Simulation summary

formula & symmetry & functional & absorption of a small sphere in water (400 to 700 nm) [μm²/μm³] & absorption of a small sphere in water (700 to 1350 nm) [μm²/μm³] \\
\hline
CaAg2Au9 & R-3m & DFT-r2SCAN & 26 & 4.7 \\
orthorhombic BiHf & Cmcm, no. 63 & DFT-r2SCAN & 11 & 4.0 \\
GaNbS2 & P-6m2 & DFT-r2SCAN & 9.6 & 2.5 \\
BaSrCu2P2 & P-3m1 & DFT-r2SCAN & 10 & 1.2 \\
cubic InBa$_2$TeO$_6$ & Fm$\bar{3}$m, no. 225 & DFT-r2SCAN & 7.7 & 27 \\
cubic GaIrCoHf & F$\bar{4}$3m, no. 216 & DFT-r2SCAN & 8.7 & 6.2 \\
cubic Rh$_4$SrSb$_{12}$ & Im$\bar{3}$, no. 204 & DFT-r2SCAN & 8.3 & 2.5 \\
monoclinic Ga$_3$Sr$_2$Ba$_2$ & C2/m, no. 12 & DFT-r2SCAN & 32 & 6.7 \\
cubic Ru$_3$Pa & Pm$\bar{3}$m, no. 221 & DFT-r2SCAN & 15 & 2.3 \\
Pd2As & Amm2 & DFT-r2SCAN & 17 & 5.0 \\
tetragonal AlGa$_8$In$_2$ & P4/mmm, no. 123 & DFT-r2SCAN & 4.7 & 1.2 \\
BaPd2As & I41/amd & r²SCAN+rVV10 & 17 & 11 \\
Hf2Al3C4 & P63/mmc & DFT-r2SCAN & 12 & 13 \\
orthorhombic Nb$_3$Ti$_3$Ge$_4$ & Amm2, no. 38 & DFT-r2SCAN & 13 & 5.1 \\
tetragonal Ga$_2$Nb$_5$Sb & I4/mcm, no. 140 & DFT-r2SCAN & 12 & 5.0 \\
tetragonal AuCu$_{12}$Pt$_3$ & P4/mmm, no. 123 & DFT-r2SCAN & 19 & 4.0 \\
Ba3Au3Zn8 & Immm & DFT-r2SCAN & 21 & 6.7 \\
Heusler InCu$_2$Sc & Fm$\bar{3}$m, no. 225 & DFT-r2SCAN & 18 & 6.2 \\
tetragonal Sn$_4$In$_3$ & I4/mmm, no. 139 & DFT-r2SCAN & 4.0 & 1.1 \\
AuNb2Te4 & C2/m & r²SCAN+rVV10 & 11 & 5.6 \\
orthorhombic AgHf$_2$N & Cmcm, no. 63 & DFT-r2SCAN & 18 & 4.7 \\
rhombohedral Al$_2$Zn$_3$ & R$\bar{3}$m, no. 166 & DFT-r2SCAN & 3.3 & 1.2 \\
tetragonal Mo$_3$W$_4$V$_4$ & I4/mmm, no. 139 & DFT-r2SCAN & 11 & 3.9 \\
Sr3Ag3Ga8 & Immm & DFT-r2SCAN & 12 & 4.3 \\
tetragonal Sn$_2$GaTa$_5$ & I4/mcm, no. 140 & DFT-r2SCAN & 13 & 4.8 \\
monoclinic Zn$_5$Pd$_2$Sc$_4$ & P2/m, no. 10 & DFT-r2SCAN & 23 & 4.5 \\
tetragonal LaCaSi$_4$ & I$\bar{4}$m2, no. 119 & DFT-r2SCAN & 16 & 5.3 \\
orthorhombic GaIn$_5$Rh$_6$ & Cmmm, no. 65 & DFT-r2SCAN & 18 & 7.6 \\
Zr6RhIn2 & P-62m & DFT-r2SCAN & 15 & 5.6 \\
tetragonal Pt$_9$Ti$_2$Y & P4/mmm, no. 123 & DFT-r2SCAN & 7.0 & 2.6 \\
cubic ZnNiFeTi & F$\bar{4}$3m, no. 216 & DFT-r2SCAN & 11 & 5.6 \\
hexagonal In$_3$Mn$_2$Hf$_3$ & P$\bar{6}$2m, no. 189 & DFT-r2SCAN & 15 & 4.4 \\